First-principles data

trigonal LiSrVF6 in P312 was studied in r2SCAN + SOC, where its spin magnetization equals 0.19 T.
Within r2SCAN + SOC, MnPt5Bi in P4/mmm is found to have a spin magnetization of 0.45 T.
Within r2SCAN + SOC, delta-Ti3Hg is found to have a spin magnetization of 0.31 T.
Within r2SCAN + SOC, Y3Co2Pd in P4/mmm is found to have a spin magnetization of 0.11 T.
orthorhombic CrCoNiRh in Pmmm was studied in r2SCAN + SOC, where its spin magnetization equals 0.06 T.
TlSn2VCl8 in P-1 was studied in r2SCAN + SOC, where its spin magnetization equals 0.07 T.
tetragonal FeNi12As3 in P4/mmm was studied in r2SCAN + SOC, where its spin magnetization equals 0.59 T.
rhombohedral MnSc3Se6 in R-3 was studied in r2SCAN + SOC, where its spin magnetization equals 0.19 T.
Within r2SCAN + SOC, orthorhombic Ni3Ir in Pmm2 is found to have a spin magnetization of 0.70 T.
Within r2SCAN + SOC, cubic HfWFe4 in F-43m is found to have a spin magnetization of 1.31 T.
orthorhombic SrVO3 in Cmcm was studied in r2SCAN + SOC, where its spin magnetization equals 0.13 T.
tetragonal FeNi2RhN in P4/mmm was studied in r2SCAN + SOC, where its spin magnetization equals 1.10 T.
cubic ScCo4Sn in F-43m was studied in r2SCAN + SOC, where its spin magnetization equals 0.98 T.
Within r2SCAN + SOC, orthorhombic Ni3Cu in Pmm2 is found to have a spin magnetization of 0.55 T.
LaFeCo3B in P6/mmm was studied in r2SCAN + SOC, where its spin magnetization equals 0.72 T.
monoclinic CoNi2Ir in P2/m was studied in r2SCAN + SOC, where its spin magnetization equals 0.96 T.